First-principles data

Formula	Symmetry	Theory	Total spin moment [μB per formula unit]
YSc2S4	Cmcm	DFT (r2SCAN)	0.00
Fe4IrMnSi2	P-4m2	DFT (LDA)	7.37